[DFT-r2SCAN] Gd7O12 (R-3, No. 148), at 600 kelvin: cubic forces at classical thermal displacements percent of harmonic = 28, four phonon percent of heat carrying phonons scattering = 7, tunnelling percent of conductivity = 30